Simulation summary

compound, space group, case, method, remark, thermoelectric power at 300 K and a carrier density of 1e+18 cm⁻³ [uV/K], thermoelectric power at 300 K and a carrier density of 1e+19 cm⁻³ [uV/K], thermoelectric power at 300 K and a carrier density of 1e+20 cm⁻³ [uV/K], thermoelectric power at 300 K and a carrier density of 1e+21 cm⁻³ [uV/K]
LaIrGe3, I4mm, holes, r2SCAN with spin–orbit coupling, "The undoped crystal's own electrons and holes change the coefficient by 10 μV/K or more up to 10²¹ per cm³ at 300 K, up to 10²¹ at 600 K and up to 10²¹ at 900 K, and the second set's often at heavier doping and lower temperature too. Those values hang on the overlap, and on giving electrons and holes the same relaxation time. HSE06 gives these bands no gap", 2, 2, 3, 3